Computed values

At the DFT (r2SCAN) level, SnMoTi2 (P4/mmm) shows a mean interband ε2 from 800 to 2500 nm of 30.
At the r²SCAN+rVV10 level, Y4GeBi2Se (P2/m) shows a mean interband ε2 from 800 to 2500 nm of 13.
According to DFT (r2SCAN), FeTiGe (I4/mmm) has a mean interband ε2 from 800 to 2500 nm of 33.
According to DFT (r2SCAN), Pt2Ru (Immm) has a mean interband ε2 from 800 to 2500 nm of 77.
At the DFT (r2SCAN) level, BaAgGa2Ge (Imm2) shows a mean interband ε2 from 800 to 2500 nm of 29.
At the DFT (r2SCAN) level, γ-Rh2SrAs2 shows a mean interband ε2 from 800 to 2500 nm of 21.
According to DFT (r2SCAN), Sr2Rh3As2 (C2/m) has a mean interband ε2 from 800 to 2500 nm of 25.
According to DFT (r2SCAN), Rh2Hf2Y (I4/mmm) has a mean interband ε2 from 800 to 2500 nm of 29.
According to DFT (r2SCAN), Zn2AuCu2 (C2/m) has a mean interband ε2 from 800 to 2500 nm of 29.
At the DFT (r2SCAN) level, SrZnAl3 (I4mm) shows a mean interband ε2 from 800 to 2500 nm of 27.
At the DFT (r2SCAN) level, Zn2Pt3Pd4 (C2/m) shows a mean interband ε2 from 800 to 2500 nm of 62.
At the DFT (r2SCAN) level, ordered SrSn1.5Ge0.5 (Imm2) shows a mean interband ε2 from 800 to 2500 nm of 22.
According to DFT (r2SCAN), Sc2C (Cmcm) has a mean interband ε2 from 800 to 2500 nm of 14.
According to DFT (r2SCAN), Mo2YLaSi2C (Cm) has a mean interband ε2 from 800 to 2500 nm of 29.
According to DFT (r2SCAN), Au3Cu2Pd8 (P2/m) has a mean interband ε2 from 800 to 2500 nm of 49.
According to r²SCAN+rVV10, YMo6Te8 (R-3) has a mean interband ε2 from 800 to 2500 nm of 7.8.
At the DFT (r2SCAN) level, Ba2InGe3 (Cm) shows a mean interband ε2 from 800 to 2500 nm of 11.
According to DFT (r2SCAN), RuMn3Nb4 (Pmmm) has a mean interband ε2 from 800 to 2500 nm of 28.
At the DFT (r2SCAN) level, Zn5AgZr4 (P4/mmm) shows a mean interband ε2 from 800 to 2500 nm of 42.
At the DFT (r2SCAN) level, GaRh2YCa (Imm2) shows a mean interband ε2 from 800 to 2500 nm of 32.
At the DFT (r2SCAN) level, Al2MnCe (Cmcm) shows a mean interband ε2 from 800 to 2500 nm of 33.
According to DFT (r2SCAN), Pt5Rh2Ti (Pbam) has a mean interband ε2 from 800 to 2500 nm of 83.
According to DFT (r2SCAN), Ga3Zn3Ti2 (Pmmm) has a mean interband ε2 from 800 to 2500 nm of 13.
According to DFT (r2SCAN), La4SiN2 (Cmcm) has a mean interband ε2 from 800 to 2500 nm of 18.
At the DFT (r2SCAN) level, Zr2Cu2Au (P4/mbm) shows a mean interband ε2 from 800 to 2500 nm of 25.
At the r²SCAN+rVV10 level, HfSc2Te4 (C2/m) shows a mean interband ε2 from 800 to 2500 nm of 18.
According to DFT (r2SCAN), Ru5NbTa6 (Immm) has a mean interband ε2 from 800 to 2500 nm of 42.
According to DFT (r2SCAN), MoZrGe (Pnma) has a mean interband ε2 from 800 to 2500 nm of 36.
According to DFT (r2SCAN), In5NiMg (P4/mmm) has a mean interband ε2 from 800 to 2500 nm of 55.
According to DFT (r2SCAN), Bi2Hf4SbP (P-3m1) has a mean interband ε2 from 800 to 2500 nm of 35.
At the DFT (r2SCAN) level, MoNbSi (Pnma) shows a mean interband ε2 from 800 to 2500 nm of 42.
At the DFT (r2SCAN) level, Mn2TiSi (P4/mmm) shows a mean interband ε2 from 800 to 2500 nm of 29.